First-principles data

At the LDA level, Be₂Ni₂RuTm(111) (Cmmm, #65) (spin polarization neglected) shows an E_surf of 2.6 J m⁻². According to r2SCAN, AlCaO₄Y(001) (I4mm, #107) (remark: may be polar) has an E_surf of 1.6 J m⁻². At the r2SCAN level, GeNi(0001) (P6₃/mmc, #194) (outermost layer a half layer of Ni, subsurface Ge) shows an E_surf of 2.0 J m⁻². According to r2SCAN, the (10-11) surface of SrTiO3 (R-3c) (ending in half a plane of SrO over O) has an E_surf of 1.4 J m⁻².